Computed values

Calculations on cubic CuBC4N4 (copper(I) tetracyanoborate) (space group P-43m) (-4.5% uniaxial strain along [001]) with HSE06 hybrid DFT yield a lowest zone-center optical phonon frequency (negative if imaginary) of 85.82 cm⁻¹.